DFT results

compound  symmetry  functional  result
BaY2Si3O10  P21/m  r2SCAN shifted to the HSE06 gap  real part of the refractive index for E ∥ b at 589 nm 1.72; RI at 589 nm (44° from the c axis) 1.73; principal refractive index at 589 nm (27° from a) 1.74
Be1 Hf1 S5 Sr2  Cmc2₁  r2SCAN shifted to the HSE06 gap  refractive index along the a axis at 589 nm 2.61; real part of the refractive index for E ∥ b at 589 nm 2.53; refractive index nc at 589 nm 2.42
P2 Sn1 Zn1  P4̄m2  r2SCAN shifted to the HSE06 gap  ordinary refractive index at 589 nm 3.57; refractive index nc at 589 nm 3.66
Ir1 K1 O6 Ru1  P312  r2SCAN shifted to the HSE06 gap  ordinary refractive index at 589 nm 5.34; refractive index nc at 589 nm 2.20
Au1 Ba1 Sc1 Te3  Pnma  r2SCAN+rVV10 shifted to the HSE06 gap  refractive index along the a axis at 589 nm 3.71; real part of the refractive index for E ∥ b at 589 nm 3.76; refractive index nc at 589 nm 4.47
Ba1 O1 Te1 Zn1  P6₃mc  r2SCAN+rVV10 shifted to the HSE06 gap  ordinary refractive index at 589 nm 2.58; refractive index nc at 589 nm 2.28
Br6 H1 Mo1 Tl1  C2  r2SCAN+U+rVV10 shifted to the HSE06 gap  principal refractive index at 589 nm (8° from a) 1.20; real part of the refractive index for E ∥ b at 589 nm 1.88; refractive index at 589 nm approximately along c* 2.35
Br8 Na2 Np1 Pb1  P2/m  r2SCAN+rVV10 shifted to the HSE06 gap  principal refractive index at 589 nm (29° from a) 2.00; real part of the refractive index for E ∥ b at 589 nm 2.03; RI at 589 nm (31° from the c axis) 2.06
Cs2NaAlP2  Ibam  r2SCAN+rVV10 shifted to the HSE06 gap  refractive index along the a axis at 589 nm 2.64; real part of the refractive index for E ∥ b at 589 nm 2.62; refractive index nc at 589 nm 2.77
Bi6 Ca4 O13  Amm2  r2SCAN shifted to the HSE06 gap  refractive index along the a axis at 589 nm 2.43; real part of the refractive index for E ∥ b at 589 nm 2.28; refractive index nc at 589 nm 2.26
CsThS3  C2/m  r2SCAN+rVV10 shifted to the HSE06 gap  RI at 589 nm (58° from the c axis) 2.24; principal refractive index at 589 nm (24° from a) 2.27; real part of the refractive index for E ∥ b at 589 nm 2.29
C₁₂H₈BrFO  Cc  r2SCAN+rVV10 shifted to the HSE06 gap  RI at 589 nm (38° from the c axis) 1.72; real part of the refractive index for E ∥ b at 589 nm 1.86; principal refractive index at 589 nm (34° from a) 1.95